Computed values

HSE06 hybrid DFT gives a complex of an yttrium atom occupying a zirconium lattice site and a magnesium atom occupying a zirconium lattice site in monoclinic ZrO2 (remark: the host may rearrange around Mg_Zr–Y_Zr(+2); the host may rearrange around Mg_Zr–Y_Zr(+1)) a double donor level (2+/+) above Ev of 0.24 eV and a double donor level (2+/+) below Ec of 4.97 eV.
HSE06 hybrid DFT predicts that interstitial Be in BeO (P42/mnm) (remark: further charges may be stable) has a transition level (3−/4−) above Ev of 8.17 eV and a transition level (3−/4−) below Ec of 0.97 eV.